When monoclinic K3As2Te4 (C2/c) is calculated with r2SCAN+rVV10, the energy above the convex hull is 73 meV/atom, the cohesive energy (E_coh) is 2.73 eV atom⁻¹, the density of states at the Fermi level is 0.36 per eV per atom, the bare Sommerfeld coefficient is 7.56 mJ/(mol K²), the crystallographic density Dx is 3.68 g/cm3 and the energy of formation including the spin-orbit interaction is -0.633 eV atom⁻¹. We ran PBEsol+DMFT on rhombohedral Sc4RhCo2Hg (R-3m) and found that its Sommerfeld coefficient γ is 16.160 mJ/(mol K²). When rhombohedral TaNb2Co9 (R-3m) is calculated with r²SCAN, the energy above the convex hull is 35 meV/atom, the cohesive energy (E_coh) is 5.32 eV atom⁻¹, the density of states at the Fermi level is 0.71 per eV per atom, the bare Sommerfeld coefficient is 19.9 mJ/(mol K²), the crystallographic density Dx is 10.46 g/cm3 and the energy of formation including the spin-orbit interaction is -0.044 eV atom⁻¹. When monoclinic SrCuIn (P2_1/m) is calculated with r²SCAN, the energy above the convex hull is 63 meV/atom, the cohesive energy (E_coh) is 3.01 eV atom⁻¹, the density of states at the Fermi level is 0.54 per eV per atom, the bare Sommerfeld coefficient is 3.81 mJ/(mol K²) and the crystallographic density Dx is 5.50 g/cm3. We ran r2SCAN, harmonic, at constant volume on ZrOS (P213) and found that its constant-volume heat capacity at 298 K (r2SCAN, harmonic approximation) is 61.5 J/(mol K). We ran PBEsol on orthorhombic TaMoRhPt (Pmmm) and found that its min. optical phonon freq. at Γ (imag. as negative) is 122.1 cm^-1, its average linear thermal expansion coefficient at 300 K is 6.818 ×10⁻⁶ K⁻¹, its Grüneisen coefficient at a temperature of 300 K is 2.206, its heat capacity at 300 K under constant pressure is 97.72 J/(mol K) and its 298.15 K entropy is 135.76 J/(mol K). When Sc2Pd2GaAl3 (Cm) is calculated with r²SCAN, the energy above the convex hull is 18 meV/atom, the cohesive energy (E_coh) is 4.54 eV atom⁻¹, the density of states at the Fermi level is 0.42 per eV per atom, the bare Sommerfeld coefficient is 7.84 mJ/(mol K²) and the crystallographic density Dx is 5.50 g/cm3. When monoclinic Na4CaFe3P4O16 (Pm) is calculated with a learned potential, harmonic, at constant volume, without any electrons' part, on a structure that the potential relaxed and DFT didn't, the harmonic heat capacity at 298 K by a learned potential is 487 J/(mol K). We ran r²SCAN on 4H-SiC (under 2.5 GPa pressure) and found that its min. optical phonon freq. at Γ (imag. as negative) is 200.5 cm^-1, its average linear thermal expansion coefficient at 300 K is 2.147 ×10⁻⁶ K⁻¹, its basal-plane linear expansion coefficient α⊥ at 300 K is 2.103 ×10⁻⁶ K⁻¹, its αc at 300 K is 2.234 ×10⁻⁶ K⁻¹, its Grüneisen coefficient at a temperature of 300 K is 0.714 and its heat capacity at 300 K under constant pressure is 26.36 J/(mol K). Measurements on SiC (4H, P63mc) at ambient pressure find a linear thermal expansion coefficient of 4 10⁻⁶/K, a linear thermal expansion coefficient of 4.2 10⁻⁶/K (in the basal plane), a linear thermal expansion coefficient of 4.68 10⁻⁶/K (along c) and a heat capacity of 27.6 J/(mol K) (298 K). Measurements on SiC (phase not stated) at ambient pressure find a Grüneisen parameter of 0.76 (high-temperature value, thermal expansion). We ran PBEsol+DMFT at 600 K with a fixed double counting on orthorhombic NiPt2 (Immm) (double counting: fixed, bands: pbesol, kelvin: 600) and found that its smaller of the magnetic-ion shares of the valence and conduction band edge states in DMFT, taken as 0 when no gap exists or a wide band sets it is 0.00 % and its electronic heat capacity coefficient by DMFT is 20.7 mJ/(mol K²). When ScPtNiSn (F-43m) is calculated with PBEsol+DMFT, the Sommerfeld coefficient γ is 6.536 mJ/(mol K²). We ran PBEsol+DMFT on tetragonal CrRu5Si4 (P4/mmm) (remark: not the ground state) and found that its Sommerfeld coefficient γ is 29.63 mJ/(mol K²). When Ti2Fe (I4/mmm) is calculated with r²SCAN, the energy above the convex hull is 65 meV/atom, the cohesive energy (E_coh) is 4.77 eV atom⁻¹, the density of states at the Fermi level is 1.22 per eV per atom, the bare Sommerfeld coefficient is 8.61 mJ/(mol K²) and the crystallographic density Dx is 5.81 g/cm3. We ran r²SCAN on monoclinic V2Mn2Ga (Pm) and found that its energy above the convex hull is 32 meV/atom, its cohesive energy (E_coh) is 3.98 eV atom⁻¹, its density of states at the Fermi level is 0.38 per eV per atom, its bare Sommerfeld coefficient is 4.55 mJ/(mol K²) and its crystallographic density Dx is 6.88 g/cm3. When D022-TiGa3 (I4/mmm) is calculated with r2SCAN, harmonic, at constant volume, the constant-volume heat capacity at 298 K (r2SCAN, harmonic approximation) is 93.6 J/(mol K). When monoclinic Ca2Ni2Ir (C2/c) is calculated with r²SCAN, the energy above the convex hull is 69 meV/atom, the cohesive energy (E_coh) is 4.35 eV atom⁻¹, the density of states at the Fermi level is 0.60 per eV per atom, the bare Sommerfeld coefficient is 7.05 mJ/(mol K²), the crystallographic density Dx is 6.85 g/cm3 and the energy of formation including the spin-orbit interaction is -0.229 eV atom⁻¹.